* In2GeTe6 in C2/c, no. 15: r2SCAN+rVV10 volume of the unit cell (Z = 4) 1355 Å³
* Mg3HgTe4 in P-43m: r2SCAN+rVV10 volume of the conventional unit cell (8 atoms) 269.7 Å³
* AgYO2 in R-3m, no. 166: PBE cell volume V (hexagonal axes, 12 atoms) 175.5 Å³, volume per atom 14.62 Å³
* B2 CaCd in Pm-3m: PET-OMat-S (machine-learned potential) conventional cell volume (2 atoms) 57.11 Å³
* Li2Ga2SiGe3O12 in P1, no. 1: PBE unit cell volume 226.2 Å³, number of formula units Z 1, volume per atom 11.31 Å³
* CsLiCrO4 in F-43m: PET-MAD-S 1.6 (machine-learned potential) cell volume V (28 atoms) 529.7 Å³
* wurtzite boron nitride: PET-MAD-S 1.6 (machine-learned potential) unit-cell volume (4 atoms) 23.56 Å³
* In2(CN2)3 in P321: r2SCAN volume of the conventional unit cell (66 atoms) 915.4 Å³
* NbZrTa2O8 in P-4m2, no. 115: PBE cell volume V (Z = 1) 128.1 Å³
* MgRu2P2 in I4/mmm, no. 139: r2SCAN unit cell volume 147.8 Å³, number of atoms in the cell 10
* BaIn2Br4 in I-42d: r2SCAN+rVV10 unit cell volume 928.2 Å³, number of formula units Z 4, volume per atom 33.15 Å³
* Ag3AuTeSe in R3: r2SCAN cell volume (hexagonal axes, Z = 3) 432.3 Å³
* Cs2PbBr6 in Fm-3m, no. 225: r2SCANh unit cell volume 1346 Å³, number of formula units Z 4, volume per atom 37.39 Å³
* Sc2ZnSn in P4/mmm: r2SCAN volume of the unit cell (4 atoms) 81.64 Å³, volume per atom 20.41 Å³
* Zn2GeS4 in I-42m, no. 121: r2SCAN unit cell volume 297.4 Å³, number of atoms in the cell 14
* V3Mo in Immm: PET-OMAD-S (machine-learned potential) volume of the unit cell 108.1 Å³, number of atoms in the cell 8, volume per atom 13.51 Å³
* Sr2Cu in Pnnm, no. 58: PBEsol volume of the unit cell 228.9 Å³, number of formula units Z 2, volume per atom 38.14 Å³
* HgMgZn2SeTe3 in Pm: MACE-MPA-0 (machine-learned potential) volume of the conventional unit cell 248.3 Å³, number of formula units Z 1
* body-centered cubic gold: EAM (force field) unit cell volume (2 atoms) 33.44 Å³
* EuGe2-type CaSi2 in P-3m1: PBE unit cell volume (Z = 1) 64.55 Å³, volume per atom 21.52 Å³
* L12 NbRh3: r2SCAN unit cell volume (4 atoms) 57.80 Å³, volume per atom 14.45 Å³
* Cs2Cd2AsBi in P4mm: r2SCAN cell volume V (6 atoms) 212.8 Å³
* Hf4MnRh3 in P4/mmm: r2SCAN unit cell volume 134.2 Å³, number of atoms in the cell 8, volume per atom 16.78 Å³
* Ca2ScWO6 in C2/m, no. 12: PBEsol unit cell volume (Z = 2) 239.9 Å³
* ordered InP0.5As0.5 in Pmn2_1, no. 31: LDA unit cell volume (8 atoms) 206.7 Å³
* magnesium aluminium oxide in Imma, no. 74: r2SCAN cell volume V (56 atoms) 525.3 Å³
* ordered KCl0.5Br0.5 in R-3m, no. 166: PBE unit cell volume (hexagonal axes) 421.0 Å³, number of atoms in the cell 12
* Y2MgNi2 in Immm, no. 71: r2SCAN cell volume 199.1 Å³, number of formula units Z 2
* Al2TeSe4 in I4/m: PET-OMat-S (machine-learned potential) unit cell volume 399.9 Å³, number of atoms in the cell 14
* CsH4BO4 in I-4: PBE unit cell volume 255.6 Å³, number of formula units Z 2
* barium indium oxide in Ima2, no. 46: r2SCAN unit cell volume (Z = 4) 613.4 Å³
* LaCe2SnO in P4/mmm, no. 123: PBEsol unit cell volume (5 atoms) 115.4 Å³